Computed values

When monoclinic Ti2ZrHfO8 (Pm, No. 6) is calculated with PBE (remark: doubtful: the cell and its end members may not have kept one structure), the enthalpy of mixing ΔH_mix from the P21/m end members ZrTiO4 and HfTiO4 is 0.144 meV per atom.